First-principles data

Ga$_3$B$_2$P$_5$ (space group Imm2) was studied in GGA-PBEsol, where its heat of formation equals -0.26 eV/atom. Within r²SCAN, CoSc$_5$S$_4$ (space group I4/m) is found to have a max. atomic moment of 0.68 Bohr magnetons, a J$_s$ of 0.00 T and a magnitude of the spin polarisation P at the Fermi energy of 0.00 %. Within r²SCAN, ScAsTe (space group Pnma) is found to have a D$_{calc}$ of 6.09 g cm⁻³, a decomposition energy ΔE$_d$ (compound minus competing phases) of 53 meV atom⁻¹ and an energy of cohesion of 4.16 eV/atom. PdPtBi (space group C2/m) was studied in r²SCAN, where its mean atomic volume equals 20.1 Å³/atom.